Simulation summary

r2SCAN with spin–orbit coupling predicts that Ba2ZnTeO6 in Fm-3m has an undoped Seebeck coefficient at 900 K in the density-of-states scattering model of -808 uV/K.
DFT (r2SCAN) gives Pd-site Ag (AgPd) in Fe3PtPdNi3 in P4mm (1 in every 4 substituted) a substitution energy E_sub of 1.30 eV.
DFT (r2SCAN) gives CrRh2Se4 in C2/m a 3d orbital population per Cr atom (occupied states) of 4.8, a Cr 3d-band center vs. EF (occupied states) of -2.55 eV, a 4d orbital population per Rh atom (occupied states) of 8.0, a Rh 4d-band center vs. EF (occupied states) of -3.06 eV, a 4p orbital population per Se atom (occupied states) of 4.4 and a Se 4p-band center vs. EF (occupied states) of -4.24 eV.
r2SCAN+rVV10 gives AgSb6Te10 in R-3m a shortest Ag–Te bond length of 2.94 angstrom and a shortest Sb–Te bond length of 2.99 angstrom.
DFT (r2SCAN) predicts that Ba2MgZn7 in P-4m2 has a bare plasma frequency ωpl of 4.74 eV, a √⟨v_F²⟩ of 5.09 ×10⁵ m/s, a bulk resistivity × electron mean free path of 12.7 ×10⁻¹⁶ Ω m², a lowest free-carrier plasma energy of 4.09 eV, a maximum plasma frequency of 5.03 eV and a product of bulk resistivity and mean free path (ρ0λ) along the optimal axis of 10.9 ×10⁻¹⁶ Ω m².
PET-OMat-S (machine-learned potential) gives Pt5Cu in P4/mmm a C44 of 72.93 GPa, a Poisson's ratio (Voigt–Reuss–Hill average) of 0.385, a polycrystalline longitudinal sound velocity of 3.892 km s⁻¹, a shear sound speed (polycrystalline) of 1.682 km s⁻¹ and a Debye temperature (elastic) of 229.4 K.
DFT (r2SCAN) predicts that Sr3CaAl8 in P3m1 has an average Sr Bader charge of 1.21 e, an average Ca Bader charge of 1.29 e and an average Al Bader charge of -0.61 e.
DFT (PBEsol) predicts that SrPdFeAl5 in Imm2 has a V/N of 18.0 Å³/atom.